First-principles data

Crystal & Space group & System & Method & Remark & Result \\
\hline
rhombohedral NiGe64 & R-3m & Mg interstitial & r2SCAN & with the framework broken & binding energy of one added Mg atom -1.60 eV \\
monoclinic MgRuO4 & P2/c & interstitial Mg & r2SCAN & may include the filling of a band & binding energy of one added Mg atom 5.01 eV; voltage for one added Mg atom 2.51 V \\